DFT results

At the r2SCAN meta-GGA level, NiPt6Al2 in Fmmm, No. 69 shows a unit-cell volume (36 atoms) of 512.6 Å³ and a volume per atom of 14.24 Å³. At the DFT (PBEsol) level, Nb8Fe in I4/mmm, No. 139 shows a unit-cell volume of 298.7 Å³ and a number of formula units Z of 2. According to PET-OMAD-S (machine-learned potential), CaMoS4 in I41/a has a unit-cell volume (Z = 4) of 548.7 Å³. At the DFT (PBEsol) level, SrNi6 in P-31m, No. 162 shows a unit-cell volume of 108.3 Å³ and a number of formula units Z of 1. According to vdW-DF-cx, NbReO6 in R3 has a unit-cell volume (hexagonal axes, Z = 3) of 319.0 Å³. According to r2SCAN meta-GGA, Nb3Au in Pm-3n, No. 223 has a unit-cell volume of 142.0 Å³ and a number of formula units Z of 2. According to HSE06 hybrid DFT, InTiTaO6 in Pc, No. 7 has a unit-cell volume of 411.5 Å³ and a number of atoms in the cell of 36. At the PET-OMat-S (machine-learned potential) level, Fe2Co3Pd4 in C2/m, No. 12 shows a unit-cell volume (Z = 2) of 239.3 Å³. According to r2SCAN+rVV10, Na3PaPu3Se8 in R-3m, No. 166 has a unit-cell volume (hexagonal axes, Z = 3) of 1262 Å³. At the r2SCAN meta-GGA level, TiW2Tc in F-43m, No. 216 shows a unit-cell volume of 245.3 Å³ and a number of atoms in the cell of 16. According to PET-OMat-S (machine-learned potential), MgHfN2 in I41/amd has a unit-cell volume (16 atoms) of 180.7 Å³ and a volume per atom of 11.29 Å³. According to DFT (PBEsol), LaAlS3 in R-3c, No. 167 has a unit-cell volume (hexagonal axes, 30 atoms) of 597.7 Å³ and a volume per atom of 19.92 Å³. According to r2SCAN meta-GGA, CsDy(SO4)2 in P-3m1, No. 164 has a unit-cell volume of 221.8 Å³ and a number of formula units Z of 1. At the r2SCAN+SOC level, Ga2Al4AsSb5 in P3m1, No. 156 shows a unit-cell volume of 337.4 Å³, a number of atoms in the cell of 12 and a volume per atom of 28.12 Å³. At the r2SCAN meta-GGA level, Co5Ni2 in C2/m, No. 12 shows a unit-cell volume (14 atoms) of 149.2 Å³. At the DFT (PBE) level, zirconium oxide in Cmcm, No. 63 shows a unit-cell volume (Z = 12) of 811.4 Å³ and a volume per atom of 22.54 Å³. According to DFT (PBEsol), Ga4In2PSb5 in P3m1, No. 156 has a unit-cell volume of 349.0 Å³ and a number of atoms in the cell of 12. At the r2SCAN meta-GGA level, NbNi2ZnSb2 in I-42d shows a unit-cell volume (24 atoms) of 421.7 Å³. At the DFT (PBEsol) level, K4TaNb3S12 in R3m, No. 160 shows a unit-cell volume (hexagonal axes) of 1369 Å³ and a number of atoms in the cell of 60. At the r2SCAN meta-GGA level, PuHO in P4/nmm, No. 129 shows a unit-cell volume of 84.36 Å³, a number of atoms in the cell of 6 and a volume per atom of 14.06 Å³. According to MACE-MPA-0 (machine-learned potential), PbZn3Te4 in P-43m has a unit-cell volume (8 atoms) of 276.4 Å³ and a volume per atom of 34.55 Å³. According to MS1, VAu3 in Pm-3m, No. 221 has a unit-cell volume of 67.23 Å³ and a number of formula units Z of 1. According to r2SCAN meta-GGA, Cu2F5 in C2/c, No. 15 has a unit-cell volume (28 atoms) of 310.2 Å³. According to r2SCAN+rVV10, gadolinium(III) oxide in P6_3mc, No. 186 has a unit-cell volume of 282.2 Å³ and a number of formula units Z of 4.